## Ca2F6Sr in No. 162
PET-OMat-S (machine-learned potential) results
volume of the unit cell (9 atoms): 157.3 Å³

## Ag2CuRu2 in I4/mmm
SevenNet-0 (machine-learned potential) results
unit cell volume: 152.7 Å³
number of formula units Z: 2

## Ge4HfSc in No. 38
r2SCAN meta-GGA results
unit cell volume: 216.8 Å³
number of atoms in the cell: 12

## Cd2GeSe4 in No. 82
MACE-MPA-0 (machine-learned potential) results
volume of the conventional unit cell (14 atoms): 397.4 Å³

## monoclinic As2Zn
rVV10 results
unit cell volume: 589.9 Å³
number of formula units Z: 8
volume per atom: 24.58 Å³

## InAl7As5P3 in R3m
PBE0+SOC results
volume of the unit cell (hexagonal axes): 1084 Å³
number of formula units Z: 3

## Ag2Au2Ga in No. 63
SG4 results
cell volume V: 342.9 Å³
number of atoms in the cell: 20

## B2CoTa3 in No. 38
r2SCAN meta-GGA results
conventional cell volume: 149.3 Å³
number of atoms in the cell: 12

## CuPt-ordered Ga2AsSb in R3m
PET-OMat-S (machine-learned potential) results
unit cell volume (hexagonal axes): 323.0 Å³
number of atoms in the cell: 12
volume per atom: 26.91 Å³

## CaMoO4 in No. 13
r2SCAN meta-GGA results
cell volume (Z = 2): 154.3 Å³
volume per atom: 12.86 Å³

## Pb2S3SeSn2 in No. 47
MS-PBEl results
unit cell volume: 212.3 Å³
number of formula units Z: 1
volume per atom: 26.54 Å³

## InGaAsSb in Pmn21
DFT (PBEsol) results
volume of the unit cell (8 atoms): 225.6 Å³

## GeSn3 in No. 122
HSE06 hybrid DFT results
cell volume: 509.4 Å³
number of formula units Z: 4

## Br2ClCuNa2 in No. 156
PET-OMAD-S (machine-learned potential) results
volume of the conventional unit cell: 131.3 Å³
number of atoms in the cell: 6

## Ca2Ga2Pt in No. 12
r2SCAN meta-GGA results
unit cell volume (Z = 4): 452.6 Å³

## Cu5Hf2Zr in No. 139
DFT (PBEsol) results
cell volume V: 484.2 Å³
number of formula units Z: 4

## Cd2SSe in No. 115
revM06 results
unit cell volume: 108.9 Å³
number of formula units Z: 1
volume per atom: 27.22 Å³

## Sc2BiGaO in P4/mmm
r2SCAN meta-GGA results
unit cell volume (5 atoms): 97.68 Å³

## Al2S4Sr in No. 66
OFR2 results
cell volume: 642.8 Å³
number of formula units Z: 4

## GeInMg4Pt2 in No. 187
r2SCAN meta-GGA results
unit-cell volume (8 atoms): 149.4 Å³

## C5MoNbSi3 in No. 8
r2SCAN+rVV10 results
unit-cell volume (Z = 2): 231.8 Å³
volume per atom: 11.59 Å³

## InO2Sb in No. 166
DFT (PBE) results
unit-cell volume (hexagonal axes): 209.6 Å³
number of formula units Z: 3

## CoSn(PO4)2 in P21/m
r2SCAN+U results
conventional cell volume (24 atoms): 285.4 Å³
volume per atom: 11.89 Å³

## BaF3Na in No. 221
DFT (PBE) results
conventional cell volume: 78.00 Å³
number of formula units Z: 1